Compound	Space group	Case	Method	Result
HgZn3O4	C2/c	-	r²SCAN+rVV10	volume 13.2 Å3/atom
Cs2BiPb3	R-3m	-	revPBE	E_f -0.30 eV/atom
α-SnO	P4/nmm	sheet, 3 layers	LDA	cleavage energy 0.58 J/m²
monoclinic TiSnSe4	P2/m	nanosheet, 2L	PBE+D3(BJ)	cleavage energy 0.43 J/m²